DFT results

Task: estimate the r²SCAN+rVV10 result for Cs1 Ga1 Pt5 Sb2 (P4/mmm, tetragonal).
Answer: conventional cell volume 197.3 Å³ and number of atoms in the cell 9

Q: What does HSE06 hybrid DFT give for Cd2SrAs2 (P-3m1)?
A: The conventional cell volume is 130.0 Å³, the number of atoms in the cell is 5 and the volume per atom is 26.00 Å³.

Q: What does r²SCAN+D3(BJ)-ATM give for F6 Li1 Pd1 Rb1 (P312, trigonal)?
A: The conventional cell volume is 143.6 Å³ and the number of formula units Z is 1.

Q: What does r2SCAN meta-GGA give for wurtzite ZnO (P63mc)?
A: The conventional cell volume is 47.24 Å³, the number of formula units Z is 2 and the volume per atom is 11.81 Å³.